Simulation summary

Zn3Mg3S2Se4 [Cm]
functional: HSE
average distance from the Mg site to its 4 nearest neighbors: 2.506 Å